DFT results

- ordered InAs0.5P0.5 (P-4m2, tetragonal): r²SCAN and r²SCAN+rVV10 ε(0) 13.9